DFT results

With G₀W₀@r²SCAN, we obtain for cubic PdGe2 (Fm-3m) an excited-electron lifetime at 2 eV from one-shot GW of 8.1 fs, a G0W0 electron inelastic mean free path at 2 eV of 7.3 nm, a G0W0 electron inelastic mean free path at 5 eV of 2.9 nm, a G0W0 hole lifetime at 2 eV of 11.9 fs and a hole λ_inel (2 eV, G₀W₀) of 8.7 nm.